[DFT-HSE06] TlTa3 (P4/mmm), at a pressure of 4.5 GPa: lowest optical phonon at the zone centre (negative if imaginary) = 115.0 cm⁻¹
[DFT-HSE06] AgYSe2 (P-3m1): lowest optical phonon at the zone centre (negative if imaginary) = 33.06 cm⁻¹
[DFT-PBEsol] Ru3Cu3NbTa (P4mm), lattice fixed to that of TaNbCu3Al3: lowest optical phonon at the zone centre (negative if imaginary) = 90.54 cm⁻¹
[DFT (LDA)] Zr2CN4 (P-3m1): lowest optical phonon at the zone centre (negative if imaginary) = 151.2 cm⁻¹
[DFT-PBEsol] AlSc2Rb3Sb3H3 (R3): lowest optical phonon at the zone centre (negative if imaginary) = 38.36 cm⁻¹, mean electronic relative permittivity = 6.616, long-wavelength refractive index (mean over directions) = 2.572
[MACE-MPA-0 (machine-learned potential)] Ga2VTi3N2 (P3m1): lowest optical phonon at the zone centre (negative if imaginary) = 82.13 cm⁻¹
[DFT-r2SCAN] europium dicarbide (I4/mmm), (001) biaxial strain, ε = +3%: lowest optical phonon at the zone centre (negative if imaginary) = 187.0 cm⁻¹
[DFT (LDA)] Al3NAs2 (P3m1): lowest optical phonon at the zone centre (negative if imaginary) = 62.56 cm⁻¹
[DFT-PBEsol] Al3InN3P (Amm2): lowest optical phonon at the zone centre (negative if imaginary) = 61.26 cm⁻¹
[EAM (force field)] Ni3Pt2Co2 (R-3m): lowest optical phonon at the zone centre (negative if imaginary) = 38.15 cm⁻¹
[r²SCAN+rVV10] CdSnSeTe (Pmc21), lattice fixed to that of SnGeSeTe: lowest optical phonon at the zone centre (negative if imaginary) = 16.86 cm⁻¹
[DFT (LDA)] AlBNSb (Pmm2): lowest optical phonon at the zone centre (negative if imaginary) = 129.7 cm⁻¹